Calculated properties

| formula | symmetry | theory | result |
|---|---|---|---|
| lithium manganese sulfate | P2_1/c | r2SCAN+U and HSE06 | high-frequency dielectric constant 2.40; ε_ion 3.89; refr. index 1.55; n_max − n_min 0.016; optical reflectivity at photon energies below Eg 0.046; optical polarizability 12.0 Å³ per formula unit |
| Sr3AlSbO7 | I4mm | DFT-HSE06 | high-frequency dielectric constant 3.49; refr. index 1.87; n_max − n_min 0.019; optical reflectivity at photon energies below Eg 0.092; optical polarizability 17.1 Å³ per formula unit |
| Zn8Si18O41(BO3)2 | C2 | DFT-r2SCAN | high-frequency dielectric constant 2.39; lowest zone-center optical phonon frequency 28 cm⁻¹; ω_max(Γ) with LO–TO splitting 1433 cm⁻¹ |
| AgTa(PO4)2 | C2/m | DFT-HSE06 | high-frequency dielectric constant 2.86; refr. index 1.69; n_max − n_min 0.083; optical reflectivity at photon energies below Eg 0.066; optical polarizability 16.7 Å³ per formula unit |
| BaSe2O5 | P21/c | DFT-HSE06 | high-frequency dielectric constant 3.20; refr. index 1.79; n_max − n_min 0.038; optical reflectivity at photon energies below Eg 0.080; optical polarizability 13.3 Å³ per formula unit |
| bismuthyl nitrate | Aem2 | DFT-HSE06 | high-frequency dielectric constant 3.86; refr. index 1.96; n_max − n_min 0.153; optical reflectivity at photon energies below Eg 0.106; optical polarizability 9.12 Å³ per formula unit |
| Ba2AlSbSe5 | Cmc2_1 | r2SCAN and r2SCAN+rVV10 | high-frequency dielectric constant 7.06; ε_ion 69.9; refr. index 2.66; n_max − n_min 0.321; optical reflectivity at photon energies below Eg 0.205; optical polarizability 41.9 Å³ per formula unit |
| cadmium indium selenide | I-42m | DFT-HSE06 | high-frequency dielectric constant 6.49; refr. index 2.55; n_max − n_min 0.042; optical reflectivity at photon energies below Eg 0.190; optical polarizability 30.7 Å³ per formula unit |